Ca$_3$SbP (C2/m); r2SCAN+rVV10; cell volume V 558.8 Å³; number of atoms in the cell 20
Pt$_2$Al$_3$ (R$\bar{3}$m); r2SCAN meta-GGA; unit-cell volume (hexagonal axes, 15 atoms) 226.8 Å³; volume per atom 15.12 Å³
Y12Co5Bi (Immm); GGA-PBE; cell volume 895.3 Å³; number of formula units Z 2; volume per atom 24.87 Å³
TaIr$_2$Ga (I4/mmm); GGA-PBEsol; unit cell volume (Z = 2) 118.7 Å³
CuIrCoSn (F$\bar{4}$3m); SOGGA; cell volume V (16 atoms) 218.7 Å³; volume per atom 13.67 Å³
WC-type TaC (P$\bar{6}$m2); HSE06 hybrid DFT; cell volume (Z = 1) 22.82 Å³; volume per atom 11.41 Å³
Mo$_2$AlRh (I4/mmm); r2SCAN meta-GGA; unit-cell volume (Z = 2) 117.3 Å³; volume per atom 14.66 Å³
ThCr2Si2-type YIr$_2$Si$_2$; r2SCAN meta-GGA; unit cell volume 163.9 Å³; number of formula units Z 2